MACE-MPA-0 (machine-learned potential) gives MoCuAl (space group Imma, #74) a cell volume V (Z = 4) of 163.1 Å³.
PBEsol predicts that ScHfSn (space group P6_3/mmc, #194) has a volume of the unit cell (6 atoms) of 126.0 Å³.